Calculated properties

Cd1 N2 Si1 (Pna2₁), (110) facet by r²SCAN (remark: may be polar) → surface energy σ 1.9 J m-2
Sc4ZnAl3 (R-3m), (01-18) surface by r²SCAN → surface energy σ 1.4 J m-2
PtAuAg2 (R-3m), (11-20) surface, 8.4 Å film by TM (remark: doubtful: it includes the strain energy of another functional's geometry) → surface energy σ 1.7 J m-2
Ag3 Zr2 (P4/nmm), (110) facet by r2SCAN+rVV10 → surface energy σ 1.7 J m-2
karrooite (MgTi2O5) (Cmcm), (110) surface by r²SCAN → surface energy σ 0.9 J m-2
sodium iodate (Pnma), (100) facet, 6.4 Å film by SCAN+rVV10 (remark: doubtful: it includes the strain energy of another functional's geometry) → surface energy σ 0.5 J m-2
SrO3 (Aea2), (120) surface by r²SCAN (remark: may be polar) → surface energy σ 0.9 J m-2
NaFeF3 (Pnma), (100) surface, 5.7 Å film by MACE-MPA-0 (machine-learned potential) → surface energy σ 0.5 J m-2
Al1 C2 Nb4 (Cmcm), (001) facet by r²SCAN → surface energy σ 2.4 J m-2
As4 Ga2 Mg1 Sn1 (I4̄), (121) facet by r²SCAN → surface energy σ 0.8 J m-2
Bi17 O36 Ti1 Y6 (P1), (100) facet by r²SCAN → surface energy σ 0.5 J m-2
Mg1 O5 Zn4 (Cmc2₁), (100) facet by r²SCAN → surface energy σ 1.2 J m-2
Ga5 V2 (P4/mbm), (110) facet by r²SCAN → surface energy σ 1.5 J m-2
Ba2 F6 Mg1 (P3̄m1), (101̄0) facet, 9.9 Å film by SevenNet-0 (machine-learned potential) → surface energy σ 0.6 J m-2
In4 Sb3 Se1 (I4̄2m), (110) facet by r2SCAN+rVV10 → surface energy σ 0.5 J m-2
Cr1 Fe1 O3 (R3c), (0001) facet by r²SCAN (remark: may be polar) → surface energy σ 1.6 J m-2